{"formula": "lead(II) sulfide", "sg": "Cmcm", "xc": "mBJ", "remark": "doubtful", "optical constant k at λ = 589 nm": 0.191}
{"formula": "TaP", "sg": "I41md", "xc": "DFT-PBEsol", "remark": "doubtful: two programs disagree under PBEsol", "optical constant k at λ = 589 nm": 2.448}